First-principles data

Q: What does HSE06 give for ZnAlAsSe (space group Pmn21)?
A: The N_v*K* for holes (HSE06) is 1.6, the m_h* in the lightest direction (HSE06) is 0.23 m0, the maximum effective mass of holes over all directions with the HSE06 hybrid functional is 2.75 m0, the smallest HSE06 direct gap between the top two valence bands near the band edge is 0.03 eV, the assured HSE06 complexity factor for holes is 1.6 and the assured DOS mass m_d* for holes from HSE06 is 0.64 m0.

Task: estimate the HSE06 result for Cd4OS3 (space group Pmn2_1).
Answer: N_v*K* for holes (HSE06) 1.3, m_h* in the lightest direction (HSE06) 0.62 m0, maximum effective mass of holes over all directions with the HSE06 hybrid functional 2.20 m0, smallest HSE06 direct gap between the top two valence bands near the band edge 0.02 eV, assured HSE06 complexity factor for holes 1.3 and assured DOS mass m_d* for holes from HSE06 1.38 m0